Mg5ZrAg6 (space group Immm) was studied in r²SCAN, where its unit cell volume equals 445.0 Å³, its number of atoms in the cell equals 24 and its volume per atom equals 18.54 Å³.

Ag2B2SSe3 (space group No. 1) was studied in r²SCAN, where its unit cell volume (16 atoms) equals 292.0 Å³ and its volume per atom equals 18.25 Å³.

In3AsSb2 (space group No. 44) was studied in PET-OMAD-S (machine-learned potential), where its unit cell volume equals 388.2 Å³, its number of formula units Z equals 2 and its volume per atom equals 32.35 Å³.

Within HISS+SOC, Pb2Lu2O5 (space group No. 123) is found to have a unit cell volume of 145.3 Å³ and a number of formula units Z of 1.

Ru4NbC3N2 (space group R-3m) was studied in r²SCAN, where its unit cell volume (hexagonal axes, Z = 3) equals 311.8 Å³.

Within PET-OMat-S (machine-learned potential), CrPd3Pt (space group No. 8) is found to have a unit cell volume (10 atoms) of 149.1 Å³.

Within PET-OMat-S (machine-learned potential), MgSO4 (space group No. 141) is found to have a unit cell volume of 254.8 Å³ and a number of atoms in the cell of 24.

Cu2AgIn3 (space group Cm) was studied in r²SCAN, where its unit cell volume (156 atoms) equals 2976 Å³.

Within r²SCAN, ZrRu3Si2 (space group No. 191) is found to have a unit cell volume of 91.41 Å³ and a number of formula units Z of 1.

Within r²SCAN, K2Pb2O3 (space group No. 199) is found to have a unit cell volume (28 atoms) of 603.4 Å³.

InGaAs2 (space group Cm) was studied in MACE-MPA-0 (machine-learned potential), where its unit cell volume equals 642.6 Å³, its number of formula units Z equals 6 and its volume per atom equals 26.77 Å³.

Within PBEsol, Ga3PAsSb (space group No. 156) is found to have a unit cell volume of 142.1 Å³, a number of atoms in the cell of 6 and a volume per atom of 23.68 Å³.

Within PBEsol, LiGaS2 (space group Pmn21) is found to have a unit cell volume (Z = 2) of 162.2 Å³ and a volume per atom of 20.27 Å³.

Within HSE06, Ag6O(SeO3)2 (space group No. 166) is found to have a unit cell volume (hexagonal axes, Z = 3) of 733.9 Å³.

Ag2CaNI (space group No. 123) was studied in PBEsol (remark: doubtful), where its unit cell volume (5 atoms) equals 97.52 Å³.

BaRhAsO6 (space group No. 149) was studied in MACE-MPA-0+D3(BJ) (machine-learned potential), where its unit cell volume equals 132.9 Å³ and its number of formula units Z equals 1.

Within r²SCAN, Al5GaP5As (space group P1) is found to have a unit cell volume of 250.5 Å³ and a number of atoms in the cell of 12.

Within PET-OMat-S (machine-learned potential), HgSn4S2Te3 (space group I4/mmm) is found to have a unit cell volume (20 atoms) of 597.3 Å³.

Within r²SCAN, Li2LaMg (space group Fm-3m) is found to have a unit cell volume (Z = 4) of 405.0 Å³.

TlGaTe2 (space group I4/mcm) was studied in LAK, where its unit cell volume equals 560.3 Å³ and its number of atoms in the cell equals 16.

Within PBEsol, MnIr3Ga4 (space group No. 229) (remark: not the ground state) is found to have a unit cell volume of 214.9 Å³ and a number of formula units Z of 2.

HfTi2Fe3Ir2RhGa3 (space group Cm) was studied in MACE-MPA-0 (machine-learned potential), where its unit cell volume equals 335.5 Å³ and its number of atoms in the cell equals 24.

Within r²SCAN, half-Heusler HfNiSn (space group F-43m) is found to have a unit cell volume (Z = 4) of 223.5 Å³.

Within r²SCAN, Hf3ZrO8 (space group P-4m2) is found to have a unit cell volume of 132.3 Å³ and a number of formula units Z of 1.

Within MACE-MPA-0 (machine-learned potential), Au4In3Sb (space group No. 47) is found to have a unit cell volume of 190.6 Å³ and a number of formula units Z of 1.

K2AcLaS4 (space group P2/m) was studied in PBEsol, where its unit cell volume (8 atoms) equals 233.6 Å³.

ScHf3Be4Ge4 (space group No. 187) was studied in PBEsol, where its unit cell volume (12 atoms) equals 174.7 Å³.

SnCN2 (space group No. 194) was studied in r²SCAN, where its unit cell volume (8 atoms) equals 131.4 Å³.

Tl2HgSnS4 (space group No. 121) was studied in r2SCAN+rVV10, where its unit cell volume (16 atoms) equals 407.5 Å³.

YBiS2I2 (space group Pmm2) was studied in r2SCAN+D4, where its unit cell volume equals 213.3 Å³, its number of atoms in the cell equals 6 and its volume per atom equals 35.55 Å³.

1T''-NbTe2 was studied in r2SCAN+D3(BJ), where its unit cell volume equals 473.3 Å³ and its number of formula units Z equals 6.

CuSO4·5H2O (space group No. 2) was studied in revTPSS, where its unit cell volume equals 378.8 Å³ and its number of formula units Z equals 2.